r²SCAN+rVV10 run on Y2S3 (Pnma) finished: unit cell volume = 428.0 Å³, number of formula units Z = 4
SevenNet-l3i5 (machine-learned potential) run on BaSnO3 (Cmcm) finished: volume of the unit cell (20 atoms) = 304.2 Å³
r2SCAN run on Sr3PtCd5 (C2) finished: cell volume (36 atoms) = 987.5 Å³, volume per atom = 27.43 Å³
HSE06 run on Ba3Sr2CaO6 (C2) finished: unit cell volume (24 atoms) = 446.7 Å³
SevenNet-0 (machine-learned potential) run on SrFe2ZrO6 (P4/mmm) finished: conventional cell volume = 116.4 Å³, number of atoms in the cell = 10
r2SCAN run on NaMgRuCl6 (P-31c) finished: unit-cell volume (18 atoms) = 416.0 Å³
rev-vdW-DF2 run on HgTlF6 (P-1) finished: unit cell volume = 126.3 Å³, number of atoms in the cell = 8, volume per atom = 15.79 Å³
MACE-MPA-0+D3(BJ) (machine-learned potential) run on BiSb3S3Te3 (Cm) finished: volume of the unit cell (20 atoms) = 562.8 Å³
r2SCAN run on NaCa14B5N15 (P4/m) finished: conventional cell volume (70 atoms) = 1013 Å³
r²SCAN+SOC run on Sc4AuAg3 (P4/mmm) finished: volume of the unit cell = 157.8 Å³, number of formula units Z = 1
MS-B86bl run on HfZrMoNi (P4mm) finished: cell volume = 68.50 Å³, number of atoms in the cell = 4
r2SCAN run on Ba3Si2O7 (C2/c) finished: cell volume (Z = 4) = 816.5 Å³
PET-OMAD-S (machine-learned potential) run on NiAs-type TiS finished: conventional cell volume = 57.01 Å³, number of formula units Z = 2
r2SCAN run on ScZr3In2N2 (P3m1) finished: unit cell volume (Z = 1) = 139.1 Å³
r2SCAN run on Ir3Cu3Ga8 (Pm-3m) finished: unit-cell volume (Z = 1) = 210.6 Å³, volume per atom = 15.04 Å³
HSEsol run on SrAg2Pb2 (P4/nmm) finished: volume of the unit cell (Z = 2) = 267.6 Å³, volume per atom = 26.76 Å³